DFT results

LaIrCl (space group P-3m1) by r2SCAN+rVV10 → smallest principal value of the plasma frequency tensor 0.40 eV, largest principal plasma frequency 1.18 eV, rms group velocity of electrons at the Fermi energy 1.95 10⁵ m/s, bulk resistivity times mean free path, ρ0λ 124.0 10⁻¹⁶ Ω m², ρ × λ (best axis) 86.1 10⁻¹⁶ Ω m², majority-minus-minority spin polarisation of the current 0.00 %